Calculated properties

- SmNiGa₂ (Cmmm, No. 65): r2SCAN meta-GGA ΔE_hull 0.0 meV/atom, N(E_F) 0.51 per eV per atom, bare electronic specific heat coefficient γ 4.80 mJ/(mol K²), D_calc 7.87 g/cm³
- Ti₇Te (Fm-3m, No. 225): PBEsol+DMFT Sommerfeld coefficient 33.520 mJ/(mol K²)
- BaAu₂BiAs (P2₁/m, No. 11): r²SCAN+rVV10 ΔE_hull 38 meV/atom, cohesive energy E_c 3.70 eV/atom, N(E_F) 0.25 per eV per atom, bare electronic specific heat coefficient γ 3.00 mJ/(mol K²), D_calc 10.59 g/cm³, E_form (SOC) -0.598 eV/atom
- Pt₅Ag₇ (Pm, No. 6): r2SCAN meta-GGA ΔE_hull 33 meV/atom, cohesive energy E_c 4.08 eV/atom, N(E_F) 0.40 per eV per atom, bare electronic specific heat coefficient γ 11.4 mJ/(mol K²), D_calc 14.72 g/cm³, E_form (SOC) -0.022 eV/atom